Calculated properties

r2SCAN predicts that CaY3Cu4 [R-3m] has a mean net atomic charge of Ca from Bader analysis of 1.27 e, a mean net atomic charge of Y from Bader analysis of 1.51 e and a mean net atomic charge of Cu from Bader analysis of -1.45 e.

r2SCAN gives NiAu5Zn6 [Immm] a mean net atomic charge of Ni from Bader analysis of -0.20 e, a mean net atomic charge of Au from Bader analysis of -0.62 e and a mean net atomic charge of Zn from Bader analysis of 0.55 e.